First-principles data

* V2MnSb3 (space group P63/mmc): DFT (r2SCAN) volume of the unit cell (12 atoms) 253.1 Å³, volume per atom 21.09 Å³
* AlPdTi6 (space group No. 200): r²SCAN+rVV10 volume of the unit cell (8 atoms) 129.9 Å³
* PtOsNp (space group No. 8): DFT-PBE volume of the unit cell 663.1 Å³, number of atoms in the cell 36
* Zn4SiGe3O12 (space group No. 8): DFT (r2SCAN) volume of the unit cell 520.4 Å³, number of formula units Z 2
* Zn2MgSe3 (space group No. 119): PET-OMat-S (machine-learned potential) volume of the unit cell (Z = 2) 296.5 Å³
* Sn3Ni2 (space group No. 194): DFT (r2SCAN) volume of the unit cell (10 atoms) 186.7 Å³, volume per atom 18.67 Å³
* L21 Zn2CuAu: DFT-PBE volume of the unit cell (Z = 4) 235.4 Å³
* NiAs-type MnO (space group P63/mmc): r²SCAN+U volume of the unit cell (4 atoms) 44.08 Å³